{"compound": "Sr5Ti2N6", "space_group": "C2/c", "system": "interstitial Sr", "method": "r2SCAN with HSE06 band edges", "remark": "further charges may be stable", "unpaired-spin count for q = +2": 0.00, "unpaired-spin count for q = +1": 1}